| Formula | Symmetry | Functional | Result |
|---|---|---|---|
| barium gallium oxide (Ba<sub>3</sub>Ga<sub>4</sub>O<sub>9</sub>) | P-1 | DFT-r2SCAN | crystallographic density D<sub>x</sub> 5.17 g cm⁻³; energy above the convex hull of competing phases -19 meV per atom; atomization energy per atom 5.22 eV per atom |
| intermetallic VCo<sub>4</sub>Pt | P6/mmm | r2SCAN + spin-orbit coupling | spin magnetisation 0.85 T |
| intermetallic BaCu<sub>2</sub>Ga<sub>2</sub> | I4/mmm | DFT-r2SCAN | principal EFG component V<sub>zz</sub> at the Ba site -9.87 ×10²¹ V/m²; asymmetry parameter of the electric field gradient at Ba 0.00; size of the Ba NMR quadrupolar coupling C<sub>Q</sub> 56.3 MHz; highest NQR transition frequency for Ba 28.2 MHz; principal EFG component V<sub>zz</sub> at the Cu site 2.08 ×10²¹ V/m²; asymmetry parameter of the electric field gradient at Cu 0.00 |
| intermetallic La<sub>8</sub>Ag | I4/mmm | DFT-r2SCAN | interband imaginary permittivity ε″ at 3 eV 7.1; interband imaginary permittivity ε″ at 5 eV 3.6 |